First-principles data

Formula  Space group  Method  Fermi-level DOS including spin-orbit effects [per eV per atom]
HfZr2Ni2Pd2As4  Pm  r²SCAN  0.12